First-principles data

When the TiN(001)/Hf-ended orthorhombic perovskite-type SrHfO3(010) interface is calculated with r2SCAN+rVV10 (remark: this method failed a lab check: a work of adhesion's change between two substrates), the interface separation energy is 2.51 J/m² and the min(W_sep, 2γ_metal) is 2.51 J/m².